DFT results

- tetragonal mercury beryllium telluride (HgBe$_{2}$Te$_{3}$) (I$\bar{4}$m2): HSE06 with spin-orbit coupling HSE06 direct–fundamental gap difference including SOC 0.06 eV, E$_{g}$(HSE06) − E$_{g}$(HSE06+SOC) 0.31 eV